Calculated properties

crystal	symmetry	functional	result
Hf<sub>2</sub>N<sub>2</sub>Se	Immm	optB86b-vdW	lowest ω<sub>opt</sub>(Γ) (< 0 if imaginary) 46.06 cm^-1
barium copper vanadium sulfide (BaCuVS<sub>3</sub>)	Cmcm	r²SCAN + SOC	spin contribution to the magnetization 0.19 T
RhAu<sub>5</sub> intermetallic	Amm2	r2SCAN meta-GGA	calculated VBM–CBM gap 0.00 eV
HfZr<sub>2</sub>Co<sub>6</sub>Sn<sub>3</sub> intermetallic	Immm	r2SCAN meta-GGA	cell volume per atom 15.2 A^3/atom